DFT results

Q: What does r2SCAN give for Sr3N2H4 (space group No. 12)?
A: The volume of the conventional unit cell is 263.9 Å³ and the number of formula units Z is 2.

Q: What does r2SCAN+rVV10 give for WOBr4 (space group No. 79)?
A: The volume of the conventional unit cell (Z = 2) is 314.3 Å³ and the volume per atom is 26.19 Å³.

Task: estimate the r2SCAN result for Cd3Zn2S5 (space group I-4m2).
Answer: volume of the conventional unit cell 458.6 Å³ and number of formula units Z 2

Task: estimate the PET-OMat-S (machine-learned potential) result for AuInSn2 (space group No. 164).
Answer: volume of the conventional unit cell (4 atoms) 114.0 Å³

Task: estimate the LDA result for Al (space group Fm-3m).
Answer: volume of the conventional unit cell (4 atoms) 63.48 Å³

Task: estimate the WC result for Y2CuIn (space group No. 225).
Answer: volume of the conventional unit cell 371.8 Å³, number of atoms in the cell 16 and volume per atom 23.24 Å³

Task: estimate the r2SCAN result for ordered Mg0.25Cd0.25Zn0.5Se (space group No. 121).
Answer: volume of the conventional unit cell (16 atoms) 400.6 Å³

Task: estimate the PBEsol result for In6AlPSb6 (space group Imm2).
Answer: volume of the conventional unit cell 902.3 Å³ and number of formula units Z 2

Task: estimate the r2SCAN result for ThPt2Si2 (space group No. 139).
Answer: volume of the conventional unit cell (Z = 2) 179.8 Å³

Q: What does PET-OMat-S (machine-learned potential) give for MnMoO4 (space group P4/nbm) (remark: not the ground state)?
A: The volume of the conventional unit cell (12 atoms) is 140.8 Å³.

Q: What does MACE-MPA-0 (machine-learned potential) give for TaNbFe4 (space group P-3m1)?
A: The volume of the conventional unit cell is 159.3 Å³ and the number of formula units Z is 2.

Task: estimate the PBE result for rock-salt BaS (space group Fm-3m).
Answer: volume of the conventional unit cell (Z = 4) 265.4 Å³

Task: estimate the SevenNet-l3i5 (machine-learned potential) result for Cu3Au-type Pt3Ni.
Answer: volume of the conventional unit cell 58.33 Å³ and number of formula units Z 1

Task: estimate the BEEF-vdW result for orthorhombic LaGaO3 (space group No. 62).
Answer: volume of the conventional unit cell (20 atoms) 247.0 Å³

Q: What does r2SCAN give for K2LuInO4 (space group No. 10)?
A: The volume of the conventional unit cell (8 atoms) is 119.0 Å³.

Task: estimate the TM result for ordered Mg0.25Hg0.75Se (space group No. 215).
Answer: volume of the conventional unit cell (8 atoms) 227.0 Å³

Task: estimate the r2SCAN result for Mg4ZnCd3Hg4 (space group P-43m).
Answer: volume of the conventional unit cell 281.9 Å³, number of formula units Z 1 and volume per atom 23.49 Å³

Q: What does r2SCAN+rVV10 give for Pr2Er3Se6 (space group No. 12)?
A: The volume of the conventional unit cell is 581.7 Å³, the number of formula units Z is 2 and the volume per atom is 26.44 Å³.

Task: estimate the r2SCAN result for Sr3Ni4Cu2P6 (space group Immm).
Answer: volume of the conventional unit cell (Z = 2) 497.4 Å³

Task: estimate the HSE06 result for MgSn2Bi2 (space group No. 36).
Answer: volume of the conventional unit cell (20 atoms) 593.1 Å³

Q: What does r2SCAN+rVV10 give for WZn3As4 (space group I-42m)?
A: The volume of the conventional unit cell (16 atoms) is 358.9 Å³.

Task: estimate the SevenNet-0+D3(BJ) (machine-learned potential) result for ordered Ca0.5Sr0.5ZrO3 (space group No. 65).
Answer: volume of the conventional unit cell 275.6 Å³, number of atoms in the cell 20 and volume per atom 13.78 Å³

Q: What does PET-OMat-S (machine-learned potential) give for Au3Cu8 (space group No. 12)?
A: The volume of the conventional unit cell is 298.3 Å³ and the number of formula units Z is 2.

Q: What does r2SCAN give for RbLa2Ti2TaO10 (space group No. 99)?
A: The volume of the conventional unit cell (16 atoms) is 227.4 Å³.